Task: estimate the PET-OMat-S (machine-learned potential) result for MgCdSe2 (Amm2).
Answer: unit cell volume 478.7 Å³ and number of formula units Z 4

Task: estimate the GAM result for In2SbBi (I-42d).
Answer: unit cell volume 657.6 Å³ and number of atoms in the cell 16